Calculated properties

compound & space group & method & result & experimental value \\
\hline
cubic Co$_3$O$_4$ & - & r2SCAN+rVV10 & density 6.19 g/cm³; energy above competing phases -90 meV/atom; cohesive energy 5.18 eV/atom & density = 6.07 g/cm³ (288 to 298 K), cohesive energy = 3162 kJ/mol (standard enthalpy of atomisation at 298 K) \\
ordered Zr$_{0.75}$Ti$_{0.25}$O$_2$ & P1, no. 1 & r2SCAN & density 5.43 g/cm³; energy above competing phases 22 meV/atom; cohesive energy 7.32 eV/atom & - \\
BaPt$_2$ & P6/mmm, no. 191 & r2SCAN+rVV10 & density 11.49 g/cm³; cohesive energy 5.62 eV/atom; states at Fermi level 0.103 per eV per atom & - \\
monoclinic wolframite NbO$_4$Sc & - & PBEsol & density 4.85 g/cm³ & - \\